Computed values

NaGa3Te5 (R32)
functional: r²SCAN+rVV10
energy above hull: 0.0 meV/atom
cohesive energy: 3.09 eV/atom
density: 5.25 g/cm³
formation energy with spin-orbit coupling: -0.554 eV/atom

rhombohedral Ca₂AcBiO₆ (R3, #146)
functional: r²SCAN
energy above hull: 46 meV/atom
cohesive energy: 5.27 eV/atom
density: 6.48 g/cm³
formation energy with spin-orbit coupling: -2.526 eV/atom

tetragonal Ag₂MgO₄ (I4₁/a, #88)
functional: r²SCAN
energy above hull: 88 meV/atom
cohesive energy: 3.54 eV/atom
density: 6.33 g/cm³

BaAg2OsCl8 (P-1)
functional: r²SCAN+rVV10
energy above hull: 56 meV/atom
cohesive energy: 3.52 eV/atom
density: 4.67 g/cm³
formation energy with spin-orbit coupling: -1.216 eV/atom

monoclinic AgSi₂BO₆ (C2/c, #15)
functional: r²SCAN
energy above hull: 37 meV/atom
cohesive energy: 5.99 eV/atom
density: 3.83 g/cm³

orthorhombic FrScO₂ (Pna2₁, #33)
functional: r²SCAN
energy above hull: 0.0 meV/atom
density: 5.70 g/cm³
formation energy with spin-orbit coupling: -2.872 eV/atom

Y2FeAl3 (R-3m)
functional: r²SCAN
energy above hull: 25 meV/atom
cohesive energy: 4.37 eV/atom
density: 4.48 g/cm³

monoclinic Mo₂O₄(SO₄) (P2₁, #4)
functional: r²SCAN+U
energy above hull: 5 meV/atom
density: 3.75 g/cm³